DFT results

With r2SCAN+SOC, we obtain for Mg2Ge2P3As (Amm2) (P1 order with 50% unlike pairs) (remark: doubtful: it includes the strain energy of another functional's geometry) a ΔE relative to the C2 configuration of 125.0 meV/atom.